Computed values

Task: estimate the optB88-vdW result for WAl4 in Cm, #8.
Answer: volume 16.2 Å3/atom

Task: estimate the r2SCAN result for Ca7Ge3N2 in Cmmm, #65.
Answer: ωp 1.87 eV, root-mean-square Fermi velocity 4.26 ×10⁵ m/s, ρ0 × λ 67.5 ×10⁻¹⁶ Ω m², minimum unscreened plasma frequency 0.46 eV, largest intraband plasma frequency 2.63 eV and resistivity × MFP along the best axis 33.2 ×10⁻¹⁶ Ω m²

Q: What does r2SCAN give for Dy2O3 in P-3m1, #164?
A: The vibrational free energy at 50 K is 56 meV per atom, the vibrational free energy at 100 K is 54 meV per atom, the vibrational free energy at 200 K is 42 meV per atom, the vibrational free energy at 298 K is 21 meV per atom, the vibrational free energy at 600 K is -79 meV per atom and the vibrational free energy at 1000 K is -268 meV per atom.

Q: What does r2SCAN+rVV10 give for C20H20S2 in P-1, #2?
A: The shear modulus μ is 4.0 GPa, the E is 10.7 GPa, the Poisson's ratio (μ) is 0.35, the density is 1.37 g/cc, the hydrostatic bulk modulus is 10.3 GPa and the universal elastic anisotropy index is 14.

Task: estimate the GW (G₀W₀@HSE06) result for YWB4 in Pbam, #55.
Answer: theoretical minimum vertical gap between the valence and conduction bands 0.59 eV, Z_VBM 0.78, Z factor at the conduction band edge 0.79, theoretical SOC-corrected band gap 0.46 eV and theoretical spin-orbit-corrected direct band-gap energy 0.60 eV

Q: What does r2SCAN with HSE06 band edges give for Ta2AlC on O-terminated diamond(001) (remark: this method failed its lab check)?
A: The Schottky barrier to the conduction band is 2.86 eV and the Schottky barrier to the valence band is 2.44 eV.

Task: estimate the PBEsol result for Cs2Li2SnO4 in C2/m, #12.
Answer: lowest Γ-point phonon frequency excluding acoustic modes (imaginary reported as negative) 52.17 1/cm, mean electronic dielectric constant ε∞ 4.138 and directionally averaged long-wavelength refractive index 2.034

Task: estimate the r2SCAN+U+rVV10 result for Cs4KMn3Br12 in Im-3m, #229.
Answer: Mn atomic magnetic moment μ(Mn) 4.35 μ_B

Task: estimate the r2SCAN+rVV10 result for VSe4 in C2/c, #15.
Answer: C44 5.6 GPa, C55 21.6 GPa, C66 7.4 GPa, C15 25.4 GPa, C25 0.1 GPa and C35 5.6 GPa

Task: estimate the DD-RSH-CAM result for the H interstitial in α-NaFeO2-type SrHfN2 in R-3m, #166.
Answer: (+/0) defect level above the top of the valence band 1.27 eV and (+/0) defect level below the bottom of the conduction band 0.00 eV

Task: estimate the HSE06 result for Rb2La2CeS6 in C2/m, #12.
Answer: theoretical minimum vertical gap between the valence and conduction bands 2.52 eV and theoretical SOC-corrected band gap 2.44 eV

Q: What does r2SCAN+SOC give for hole transport in Sb3SeS3 in P-1, #2 (remark: The undoped crystal's own electrons and holes change the coefficient by 10 μV/K or more up to 10²¹ per cm³ at 300 K, up to 10²¹ at 600 K and up to 10²¹ at 900 K, and the second set's often at heavier doping and lower temperature too. Those values, of which some even have their sign reversed, hang on the overlap, and on giving electrons and holes the same relaxation time. r2SCAN can close a real gap. HSE06 gives these bands no gap)?
A: The thermoelectric power at 600 K and a carrier density of 1e+18 cm⁻³ is -3 uV/K, the thermoelectric power at 600 K and a carrier density of 1e+19 cm⁻³ is -3 uV/K, the thermoelectric power at 600 K and a carrier density of 1e+20 cm⁻³ is -3 uV/K and the thermoelectric power at 600 K and a carrier density of 1e+21 cm⁻³ is -10 uV/K.

Q: What does r2SCAN give for CaZnSi in P63/mmc?
A: The imaginary part of the interband dielectric function at 0.5 eV is 1.2, the imaginary part of the interband dielectric function at 0.75 eV is 0.07, the imaginary part of the interband dielectric function at 1 eV is 0.19, the imaginary part of the interband dielectric function at 1.25 eV is 30, the imaginary part of the interband dielectric function at 1.5 eV is 24 and the imaginary part of the interband dielectric function at 2 eV is 28.

Q: What does r2SCAN give for Pd2Pt9Cu in P4/mmm, #123?
A: The 4d-projected local density of states at the Fermi level per eV per palladium atom is 1.74, the 5d-projected local density of states at the Fermi level per eV per platinum atom is 1.36 and the 3d-projected local density of states at the Fermi level per eV per copper atom is 0.40.

Q: What does r2SCAN+U give for Li8PuO6 in R-3?
A: The theoretical energy band gap is 1.80 eV.

Task: estimate the SG4 result for Bi substituting for Ge in Ge2SnTe4 in P-1 (1 in 10).
Answer: electronic density of states near the Fermi level (within about 0.4 eV) 0.397 states/eV per atom

Task: estimate the r2SCAN+rVV10 result for PbPdNpSe3 in P21/m, #11.
Answer: N(EF) 0.095 per eV per atom

Q: What does r2SCAN give for K3Ca2H7 in I4/mmm, #139?
A: The me* (DOS) is 1.7 m0, the Nc at 300 K is 5.7e+19 cm⁻³, the energy separation to the next conduction band is 0.45 eV, the effective hole mass is 8.9 m0, the mdh* is 21 m0 and the effective density of states in the valence band at 300 K is 2.4e+21 cm⁻³.

Q: What does r2SCAN+D3(BJ) give for Sb2SnSe5 in P1, #1 (ε_biax = -2.4% in the (001) plane, all other strains zero)?
A: The lowest Γ-point phonon frequency excluding acoustic modes (imaginary reported as negative) is 37.87 1/cm.

Q: What does r2SCAN give for Sr3Zn2Ga in P4/mmm, #123?
A: The (ρλ)_max (worst transport axis) is 23.9 ×10⁻¹⁶ Ω m².

Task: estimate the r2SCAN result for Y2LuAlO in P4/mmm, #123.
Answer: electronic density of states near the Fermi level (within about 0.2 eV) 0.602 states/eV per atom

Q: What does r2SCAN give for BaSr2ZnSb2O in I4mm?
A: The formation energy from the elements is -1.28 eV/atom.

Task: estimate the r2SCAN result for the (100) surface of Li2PdSb in F-43m (ending in half a plane of LiPd over LiSb).
Answer: workfunction 3.51 eV

Task: estimate the r2SCAN result for Ca3Ga2Ge4O14 in C2, #5.
Answer: shear modulus μ 43.1 GPa, E 115 GPa, Poisson's ratio (μ) 0.34, density 4.57 g/cc, hydrostatic bulk modulus 116 GPa and universal elastic anisotropy index 0.60

Task: estimate the r2SCAN result for Ca4Bi6O13 in Amm2, #38.
Answer: E_above_hull 4 meV per atom, atomisation energy per atom 4.55 eV/atom, density 7.19 g/cc and formation energy per atom including spin-orbit coupling -1.885 eV/atom

Q: What does r2SCAN with HSE06's shift give for glassy Ge26Ga11Te63 (remark: a learned potential made the glass)?
A: The optical constant n at 1550 nm is 4.173.

Task: estimate the r2SCAN+U result for KNiAl2(PO4)3·2H2O in C2/c.
Answer: Js 0.085 T

Q: What does r2SCAN+U+rVV10 give for CsMnBr3 in P63/mmc, #194?
A: The mean Bader charge on cesium atoms is 0.86 e, the mean Bader charge on manganese atoms is 1.34 e and the mean Bader charge on bromine atoms is -0.73 e.

Task: estimate the r2SCAN result for La3PdCu2In3 in P-62m, #189 (remark: metallic, and in good metals electrons carry most of the heat).
Answer: Pugh ratio (K/G) 2.90, vl 3.67 km s⁻¹, speed of sound (transverse waves) 1.78 km s⁻¹, average sound speed v_avg 2.00 km s⁻¹, Debye temperature 207 K and amorphous limit of the lattice thermal conductivity 0.49 W m-1 K-1

Task: estimate the r2SCAN+rVV10 result for TmHI2 in R3m.
Answer: volume 25.6 Å3/atom

Q: What does HSE06+D3 give for SiP2O6F2 in P-3, #147 ((0001) plane strained biaxially by -1.5%)?
A: The a-axis lattice constant is 4.678 Å, the c-axis lattice parameter is 6.678 Å, the density is 2.939 g/cc, the mean nearest-neighbour distance is 1.530 Å, the shortest bond length from Si to its first coordination sphere is 1.755 Å and the longest Si bond length in the first coordination shell is 1.755 Å.

Task: estimate the r2SCAN+rVV10 result for the (010) face of Sc3InS in Pnma, #62.
Answer: workfunction 3.01 eV